Calculated properties

| Crystal | Space group | Theory | Reflectivity at 450 nm [%] | Reflectivity at 550 nm [%] | Reflectivity at 633 nm [%] | Reflectivity at 650 nm [%] |
|---|---|---|---|---|---|---|
| La8CoNiRh2 | Cmmm | r2SCAN | 43 | 49 | 58 | 59 |
| Au4In3Sb | Pmm2 | r2SCAN | 77 | 80 | 80 | 80 |
| Nb4Ir5In | P4/mmm | r2SCAN | 59 | 59 | 52 | 51 |
| Sr2MgGa | Fm-3m | r2SCAN | 66 | 65 | 61 | 61 |
| Sc2CrFe3 | P63/mmc | r2SCAN | 52 | 55 | 55 | 55 |
| Zr4GeAs | P4/mcc | r2SCAN | 49 | 51 | 54 | 55 |
| TaVRhIr | I-4m2 | r2SCAN | 60 | 56 | 55 | 56 |
| FeGeP6 | C2/m | r2SCAN | 48 | 45 | 45 | 45 |
| Li4AmAs2 | R-3m | r2SCAN | 33 | 28 | 23 | 23 |
| Mn2Co2NiPtAl2 | P-4m2 | r2SCAN | 43 | 50 | 46 | 44 |
| La5Cu2Zn5 | C2/m | r2SCAN | 54 | 62 | 66 | 66 |
| NbFe6Ge6 | P6/mmm | r2SCAN | 53 | 52 | 54 | 54 |
| Y2Ni4GeP3 | P4mm | r2SCAN | 42 | 44 | 47 | 49 |
| SrAl2H2 | P-3m1 | r2SCAN | 46 | 42 | 43 | 43 |
| CaMg3Au2 | Pmc21 | r2SCAN | 70 | 70 | 72 | 72 |
| PdPtSb4 | P21/c | r2SCAN | 60 | 60 | 60 | 59 |
| ZrMoN2 | Pnma | r2SCAN | 43 | 44 | 41 | 41 |
| SrNiZn3 | Pm-3m | r2SCAN | 60 | 45 | 40 | 40 |
| Y2NiZn5 | Cmcm | r2SCAN | 53 | 65 | 67 | 68 |
| WPt12Zn3 | P4/mmm | r2SCAN | 61 | 64 | 67 | 68 |
| Pt9Sn2Ge | P4/mmm | r2SCAN | 61 | 63 | 59 | 58 |
| Sc4AgZnAl2 | R-3m | r2SCAN | 46 | 52 | 54 | 55 |
| ZrFe4P12 | Im-3 | r2SCAN | 46 | 46 | 46 | 46 |
| Zr2CuGa3 | P63/mmc | r2SCAN | 48 | 52 | 52 | 51 |
| NiPSe4 | C2/m | r2SCAN+rVV10 | 40 | 39 | 40 | 41 |
| FePd2Ag | R3m | r2SCAN | 53 | 57 | 60 | 61 |
| LaAgZn | Pnma | r2SCAN | 52 | 64 | 67 | 67 |
| La4PSe3 | Cmmm | r2SCAN+rVV10 | 21 | 13 | 9 | 12 |
| Sn2BiSb2 | R-3m | r2SCAN+rVV10 | 91 | 91 | 91 | 91 |
| La4IrPSe2 | P2/m | r2SCAN+rVV10 | 38 | 34 | 28 | 27 |
| Li2CaAl2Ge2 | R-3m | r2SCAN | 55 | 52 | 48 | 47 |
| LaAuSi3 | I4mm | r2SCAN | 59 | 61 | 60 | 60 |